Computed values

tetragonal YAlOSe2 (P4/nmm)
functional: MACE-MPA-0 (machine-learned potential)
volume of the conventional unit cell (10 atoms): 196.8 Å³

monoclinic Ba-Ca-Pd compound BaCa3Pd (Cm)
functional: r²SCAN
volume of the conventional unit cell: 800.2 Å³
number of formula units Z: 4
volume per atom: 40.01 Å³

MgZrPtPd (F-43m)
functional: EAM (force field)
volume of the conventional unit cell (16 atoms): 292.2 Å³

rhombohedral PbSnSbBi (R3m)
functional: PBE
volume of the conventional unit cell (hexagonal axes): 416.7 Å³
number of atoms in the cell: 12

ThCoAsH2 (P63/mmc)
functional: r²SCAN
volume of the conventional unit cell (Z = 2): 123.2 Å³

Ti3AlC2 MAX phase
functional: r²SCAN
volume of the conventional unit cell (Z = 2): 152.0 Å³

orthorhombic Sc-Ru-Ir compound Sc6Ru3Ir2 (Immm)
functional: PBEsol
volume of the conventional unit cell (22 atoms): 380.1 Å³
volume per atom: 17.28 Å³

cubic platinum nickel silicide (PtNiSi) (F-43m)
functional: PBEsol
volume of the conventional unit cell: 170.5 Å³
number of formula units Z: 4

Ba2AlSi3 (Cm)
functional: optB86b-vdW
volume of the conventional unit cell (Z = 2): 310.8 Å³

tetragonal CuH4WNTe4 (I-4)
functional: SCAN+rVV10
volume of the conventional unit cell (22 atoms): 451.3 Å³

BeHg6Se5Te2 (R3m)
functional: SevenNet-l3i5 (machine-learned potential)
volume of the conventional unit cell (hexagonal axes, Z = 3): 1285 Å³

tetragonal calcium zirconium fluoride (CaZrF6) (P4_2/m)
functional: r²SCAN+rVV10
volume of the conventional unit cell (Z = 2): 199.8 Å³

α-Zn3P2
functional: PET-OMat-S (machine-learned potential)
volume of the conventional unit cell: 753.5 Å³
number of formula units Z: 8

β-Co2As2O7
functional: r²SCAN
volume of the conventional unit cell: 260.3 Å³
number of atoms in the cell: 22

orthorhombic LaAsO (Cmcm)
functional: LDA
volume of the conventional unit cell: 227.3 Å³
number of atoms in the cell: 12

CeCl2F6 (Cm)
functional: r²SCAN+rVV10
volume of the conventional unit cell (Z = 2): 287.1 Å³

monoclinic C6H6BClO2 (P2_1/c)
functional: r²SCAN+rVV10
volume of the conventional unit cell: 697.0 Å³
number of atoms in the cell: 64
volume per atom: 10.89 Å³

ilmenite NaBiO3
functional: PBE+D3
volume of the conventional unit cell (hexagonal axes): 450.7 Å³
number of formula units Z: 6

MgHfCoGa (F-43m)
functional: r²SCAN
remark: doubtful: a missing or small moment may come from starting with too little spin, or none
volume of the conventional unit cell (Z = 4): 251.0 Å³

triclinic FeCu3Si8P12 (P1)
functional: r²SCAN
volume of the conventional unit cell (Z = 1): 429.1 Å³

Hf2Sb (I4/mmm)
functional: r²SCAN+rVV10
volume of the conventional unit cell (Z = 2): 128.6 Å³

wurtzite GaAs
functional: PET-MAD-S 1.6 (machine-learned potential)
volume of the conventional unit cell: 91.35 Å³
number of formula units Z: 2
volume per atom: 22.84 Å³

rhombohedral ordered Sn0.5Ge0.25Si0.25 (R3m)
functional: r²SCAN+D3(BJ)
volume of the conventional unit cell (hexagonal axes): 335.2 Å³
number of atoms in the cell: 12
volume per atom: 27.93 Å³

triclinic Mg4AlGa3As4O4 (P1)
functional: PBEsol
volume of the conventional unit cell: 267.6 Å³
number of formula units Z: 1
volume per atom: 16.72 Å³